First-principles data

crystal & symmetry & case & method & remark & result \\
\hline
Cs2SCl4Br2 & I4/mmm & - & PET-OMat-S (machine-learned potential) & - & ΔE$_f$ -1.14 eV per atom \\
La2GeS5 & P21/c & - & r2SCAN & - & frequency of the highest polar LO mode 433 1/cm \\
orthorhombic Pt$_2$CoMo & Pmm2 & ↑↓↑↓ spin order & HISS & - & calculated energy band gap 0.00 eV \\
YMg2Cr3S8 & R-3m & at 600 K & r2SCAN & - & phonon thermal conductivity in the a direction inside one 100 nm grain 3.5 W m-1 K-1; lattice thermal conductivity κ$_L$ of an individual 100 nm crystallite along the b axis 3.5 W m-1 K-1; single-grain lattice thermal conductivity κ$_l$ (c axis, 100 nm grain) 3.6 W m-1 K-1 \\
(1 1 0) monoclinic GaCuSeS surface & Cc & outermost layer Cu, subsurface Se and Cu, from the bulk band edges & r2SCAN & - & surface ionization potential (IP) 5.11 eV \\
monoclinic La$_4$AsPS$_2$ & P2/m & - & r²SCAN+rVV10 & - & interband imaginary permittivity ε″ at 3 eV 5.4; interband imaginary permittivity ε″ at 5 eV 6.9 \\
orthorhombic SnGaCu & Fmmm & - & PET-OMat-S (machine-learned potential) & - & mean atomic volume 18.5 Å^3/atom \\
α-quartz SiO$_2$ & - & complex formed by Hf on the Si site and an O vacancy defect (HfSi–VO) & PBE0 & Hf_Si–v_O(+2) may not be converged & trap level E$_t$ − E$_v$ (2+/0) 3.62 eV \\